First-principles data

[r²SCAN shifted to the HSE06 gap] tetragonal CsTcO₄: refractive index at long wavelengths = 1.84, electronic permittivity = 3.37, refractive index at 589 nm = 1.89, birefringence at long wavelengths = 0.009, birefringence at 589 nm = 0.009, Abbe number = 24
[r²SCAN+rVV10 shifted to the HSE06 gap] C₁₂H₁₇BO₄S in P-1: refractive index at long wavelengths = 1.68, electronic permittivity = 2.82, refractive index at 589 nm = 1.71, birefringence at long wavelengths = 0.228, birefringence at 589 nm = 0.262, Abbe number = 27